tetragonal Ba<sub>2</sub>LuAgO<sub>4</sub> [P4/mmm] by r2SCAN meta-GGA -> binding energy of a hydrogen-like donor 52.2 meV, orbital radius of a hydrogen-like donor 5.2 Å, static permittivity that screens a point charge 31.4